First-principles data

## AlCsSi3O8 in P-1
r2SCAN results
Cs 5p electron count per atom (filled states): 5.9
normalized first moment of the occupied Cs 5p projected density of states about the VBM: -5.56 eV
Al 3p electron count per atom (filled states): 0.7
normalized first moment of the occupied Al 3p projected density of states about the VBM: -3.40 eV
Si 3p electron count per atom (filled states): 0.9
normalized first moment of the occupied Si 3p projected density of states about the VBM: -4.52 eV